{"formula": "PdPt₅As", "sg": "P4/mmm", "xc": "r2SCAN meta-GGA", "average net Bader charge per Pd atom [e]": 0.13, "average net Bader charge per Pt atom [e]": -0.14, "average net Bader charge per As atom [e]": 0.55}
{"formula": "Y₂NiIr₃P₄", "sg": "P4̄m2", "xc": "r2SCAN meta-GGA", "average net Bader charge per Y atom [e]": 1.79, "average net Bader charge per Ni atom [e]": 0.06, "average net Bader charge per Ir atom [e]": -0.80, "average net Bader charge per P atom [e]": -0.31}
{"formula": "ordered Zr₀.₂₅Ti₀.₇₅Fe", "sg": "P4/mmm", "xc": "r2SCAN meta-GGA", "average net Bader charge per Zr atom [e]": 1.21, "average net Bader charge per Ti atom [e]": 1.18, "average net Bader charge per Fe atom [e]": -1.19}
{"formula": "Sr₂Ir₃CuAs₄", "sg": "P4̄m2", "xc": "r2SCAN meta-GGA", "average net Bader charge per Sr atom [e]": 1.41, "average net Bader charge per Ir atom [e]": -0.72, "average net Bader charge per Cu atom [e]": 0.18, "average net Bader charge per As atom [e]": -0.21}
{"formula": "Na2PuSnCl8", "sg": "P2/m", "xc": "r2SCAN+U", "average net Bader charge per Na atom [e]": 0.89, "average net Bader charge per Pu atom [e]": 2.08, "average net Bader charge per Sn atom [e]": 1.70, "average net Bader charge per Cl atom [e]": -0.70}
{"formula": "LaRh2Cu4", "sg": "I4/mmm", "xc": "r2SCAN meta-GGA", "average net Bader charge per La atom [e]": 1.48, "average net Bader charge per Rh atom [e]": -0.47, "average net Bader charge per Cu atom [e]": -0.14}
{"formula": "La₃In₂Sn", "sg": "P3̄m1", "xc": "r2SCAN meta-GGA", "average net Bader charge per La atom [e]": 1.22, "average net Bader charge per In atom [e]": -1.04, "average net Bader charge per Sn atom [e]": -1.60}
{"formula": "Cs₂TiI₅", "sg": "I4mm", "xc": "r2SCAN+U+rVV10", "average net Bader charge per Cs atom [e]": 0.84, "average net Bader charge per Ti atom [e]": 1.61, "average net Bader charge per I atom [e]": -0.66}